Simulation summary

| crystal | symmetry | system | theory | onset of the high-absorption region (α ≥ 10/μm) [eV] | reflectivity at 589 nm [%] | refractive index at a wavelength of 589 nm | extinction coefficient at 589 nm | refractive index at a wavelength of 193 nm | extinction coefficient at 193 nm | measured |
|---|---|---|---|---|---|---|---|---|---|---|
| Rn | Fm-3m | - | r2SCAN+D3(BJ) | 6.313 | 5.913 | 1.643 | 0.000 | 2.048 | 0.167 | - |
| SrP3 | C2/m | at 3 GPa | mBJ | 2.123 | 32.04 | 3.545 | 0.459 | 2.098 | 2.248 | - |
| TlHgF3 | No. 221 | - | WC | 3.512 | 12.79 | 2.114 | 0.000 | 2.073 | 0.741 | - |
| c-BP | - | - | mBJ | 4.368 | 23.87 | 2.911 | 0.000 | 5.332 | 2.738 | refractive index 3 (at 632.8 nm, 298 K, Brewster angle) |
| In2AlP2As | No. 156 | - | BEEF-vdW | 1.979 | 37.34 | 4.017 | 0.687 | 1.085 | 2.436 | - |
| PdTeO3 | No. 11 | (001) plane strained biaxially by +1% | N12 | 1.756 | 25.87 | 2.828 | 0.779 | 1.824 | 1.491 | - |